First-principles data

| Crystal | Symmetry | Functional | Result |
|---|---|---|---|
| Au₄AgIn₂Sn | Pmm2 | DFT (PBEsol) | unit cell volume 159.4 Å³; number of atoms in the cell 8 |
| HgSiO₃ | C2/m | PBE+D3(BJ) | unit cell volume (20 atoms) 257.2 Å³ |
| ZrVO3(PO4) | R-3 | DFT (r2SCAN) | volume of the unit cell (hexagonal axes) 1041 Å³; number of formula units Z 6 |
| ordered LaCd₃Si₀.₅Ge₀.₅ | Amm2 | DFT (r2SCAN) | unit cell volume 473.4 Å³; number of atoms in the cell 20 |
| RbScAs₂O₇ | P2₁/c | DFT (r2SCAN) | conventional cell volume (Z = 4) 706.2 Å³ |
| ordered Ge₀.₅Si₃.₅C | Cm | DFT (PBE) | cell volume 322.6 Å³; number of atoms in the cell 20 |
| AlInN2 | Cm | DFT (PBE) | conventional cell volume 210.0 Å³; number of formula units Z 4 |
| CsCrF4 | P4/mmm | r2SCAN+U | unit cell volume 98.76 Å³; number of formula units Z 1; volume per atom 16.46 Å³ |
| In₃Al₂Sb₂As₃ | R3m | PET-MAD-S 1.6 (machine-learned potential) | unit cell volume (hexagonal axes) 860.9 Å³; number of formula units Z 3 |
| iron(II) niobate | P4₂/mnm | hybrid DFT (HSE06) | conventional cell volume (Z = 2) 207.3 Å³ |
| lead bismuth oxyiodide | Cmcm | hybrid DFT (HSE06) | unit cell volume 456.8 Å³; number of formula units Z 4; volume per atom 22.84 Å³ |
| rhodonite (CaMn₄Si₅O₁₅) | - | r2SCAN+U | unit cell volume 590.0 Å³; number of formula units Z 2; volume per atom 11.80 Å³ |